First-principles data

Within DFT (LDA), AsB2Cd2Rh5 (P4/mbm) is found to have a total spin moment of 0.00 μB/formula unit.
Within DFT (r2SCAN), Ca2O4Ti (I4/mmm) is found to have a total spin moment of 0.00 μB/formula unit.
Fe4Ge5Ni2 (C2/m) was studied in DFT (PBE) (remark: another spin order may be lower), where its total spin moment equals 1.61 μB/formula unit.
Within DFT (r2SCAN), Al2FeLaMg (P4/mmm) is found to have a total spin moment of 0.00 μB/formula unit.